Task: estimate the r2SCAN+U result for orthorhombic Cu6TaO8 (#22).
Answer: total spin moment (SOC included) 1.01 μB per formula unit

Task: estimate the r²SCAN result for tetragonal YFe8Al4 (#139).
Answer: cell volume per atom 14.0 A^3/atom

Task: estimate the HSE06+BSE result for rhombohedral NaIF6 (#166).
Answer: exciton binding energy (lowest direct state) 2.329 eV, lowest optically allowed excitonic transition energy 2.692 eV, onset of the high-absorption region (α ≥ 10/μm) 2.575 eV, R at 589 nm 7.847 % and real refractive index (589 nm) 1.778

Task: estimate the r²SCAN result for orthorhombic Ac3AgHg2 (#65).
Answer: imaginary dielectric function ε_2 (interband only) at 0.5 eV 56, imaginary dielectric function ε_2 (interband only) at 0.75 eV 33, imaginary dielectric function ε_2 (interband only) at 1 eV 31, imaginary dielectric function ε_2 (interband only) at 1.25 eV 32, imaginary dielectric function ε_2 (interband only) at 1.5 eV 27 and imaginary dielectric function ε_2 (interband only) at 2 eV 21

Q: What does r²SCAN give for the (Ta_Hf + Ga_Hf) complex in ordered Hf0.5Zr0.5O2 (#7) (ordered alloy) (remark: some electrons of Ga_Hf–Ta_Hf(-4) may be the host's own; the host may rearrange around Ga_Hf–Ta_Hf(-4))?
A: The metastable transition level (4-/3-) above E_v is 4.44 eV.

Q: What does r²SCAN give for orthorhombic Ca2NiC4 (#72)?
A: The cell volume per atom is 14.0 A^3/atom.

Q: What does r2SCAN+rVV10 with HSE06 band edges give for the point defect Sb_Ge in cubic cesium hexachlorogermanate (#225)?
A: The ZPL energy for hole capture by the 0 charge state is 1.81 eV and the mean phonon energy E_ph for capture of a hole by the 0 charge state is 30 meV.

Task: estimate the GW (G₀W₀@HSE06) result for trigonal Ba3Cu2Zn2As4 (#164).
Answer: Z factor at the valence band edge 0.77 and quasiparticle weight at the conduction band minimum 0.79

Q: What does r2SCAN with HSE06 band edges give for Hf on Y's site in NaYRuH6 (F-43m) (in the growth that favours it most)?
A: The defect formation energy at the valence band maximum (q = +1) is -0.20 eV and the defect formation energy at the valence band maximum (q = 0) is 3.69 eV.

Task: estimate the r²SCAN result for NbRhSi (Pnma).
Answer: average on-site IFC (Nb) 196 N/m, average on-site IFC (Rh) 236 N/m and average on-site IFC (Si) 224 N/m

Q: What does GGA-PBEsol give for orthorhombic Fe2YO (#74) (-1.5% [010] uniaxial strain)?
A: The cell volume per atom is 13.8 A^3/atom.

Task: estimate the GGA-PBEsol result for orthorhombic RuCu3Al2 (#65) (fixed NiCu3Al2 cell).
Answer: lowest optical-branch frequency at the BZ center (negative for an imaginary mode) 155.4 cm^-1